crystal  symmetry  theory  result
rhombohedral Al₃B₂As₅  R3m  r²SCAN  unit cell volume (hexagonal axes) 577.8 Å³; number of atoms in the cell 30; volume per atom 19.26 Å³
trigonal CoNi₂Si₆  P3̄m1  SevenNet-0 (machine-learned potential)  unit cell volume 118.8 Å³; number of atoms in the cell 9
monoclinic trihafnium tetranitride  C2/m  GGA-PBEsol  unit cell volume (14 atoms) 179.9 Å³
cubic Hf₃NbC₄  Pm3̄m  GGA-PBEsol  unit cell volume 94.92 Å³; number of atoms in the cell 8; volume per atom 11.86 Å³